Simulation summary

[r²SCAN] InAlSe2 (I4/mcm, No. 140): total spin moment = 0.00 μB/formula unit
[GGA-PBE] VPtAl (F-43m, No. 216): total spin moment = 0.00 μB/formula unit